DFT results

Sr2Ca6Ni [Fm-3m] was studied in r²SCAN, where its magnetic moment equals 0.13 μB per atom.

Within r2SCAN+rVV10, orthorhombic ordered Sn₀.₅Ge₀.₅S [#26] (300 K) is found to have a median heat-carrier speed in the least thermally conductive direction of 1.6 km/s and a median phonon lifetime (heat-carrying modes, minimum-κ direction) of 17 ps.

monoclinic CsRb₂BiBr₆ [#14] was studied in r2SCAN+rVV10, where its atomic volume equals 39.9 Å³/atom.

Within r²SCAN, rhombohedral LaY₄Al₂ [#166] is found to have a plasma frequency of 2.17 eV, a √⟨v_F²⟩ of 2.59 ×10⁵ m/s, a product of electrical resistivity ρ and carrier mean free path λ of 29.0 ×10⁻¹⁶ Ω m², a minimum plasma frequency of 1.90 eV, a highest plasma frequency ω_p in any direction of 2.29 eV and a resistivity–mean free path product along the best axis of 26.2 ×10⁻¹⁶ Ω m².